Formula  Symmetry  Method  Remark  Magnetic moment [μB per formula unit]
WSeICl<sub>2</sub>  Immm  r2SCAN+rVV10  -  0.00
Lu<sub>4</sub>C<sub>3</sub>  I-43d  r²SCAN  -  0.00
LaNiAs  P63/mmc  r²SCAN  -  0.00
MnErO<sub>3</sub>  Pnma  HSE12s  -  7.0
Na₂CoPbO₄  No. 12  PBEsol  another spin order may be lower  3.06
W3TeS5  Cm  r2SCAN+rVV10  -  0.00
Ni<sub>7</sub>Pd<sub>5</sub>  Cmmm  r²SCAN  another spin order may be lower  7.31
Mn2SCl2  P-3m1  r2SCAN+rVV10  -  0.00
Nb<sub>2</sub>TiHfC<sub>4</sub>  I-4m2  r²SCAN  -  0.00
Rb₃LiPu₂Se₆  No. 12  r2SCAN+rVV10  -  8.00
Fe7Ga4Al20  Pm-3  r²SCAN  -  0.00
Co<sub>5</sub>Cr  P4/mmm  r²SCAN  another spin order may be lower  8.43
half-Heusler FeNbSb  -  r²SCAN  -  0.00
LaMgGe2  I41/amd  r²SCAN  -  0.00
BPH4  P31  r2SCAN+rVV10  -  0.00
eight-layer shifted hexagonal perovskite Nb<sub>6</sub>CoBa<sub>8</sub>O<sub>24</sub>  -  r²SCAN  the magnetic order is undecided  3.00
Mn<sub>3</sub>MgF<sub>8</sub>  Immm  HSE06  another spin order may be lower  5.00
PF3  R3m  r2SCAN+rVV10  -  0.00
YbHg2  P6/mmm  r²SCAN  -  0.00
TcReTaSb  P4/nmm  r2SCAN+rVV10  -  0.00
CuCo<sub>5</sub>MoTa  P4/mmm  r2SCAN+SOC  another spin order may be lower  0.96
PbBaF<sub>6</sub>  R-3  PBEsol  -  0.00
InNa<sub>5</sub>Se<sub>4</sub>  C2/c  r²SCAN  -  0.00
HfCrAgS<sub>4</sub>  P2  r²SCAN  -  0.00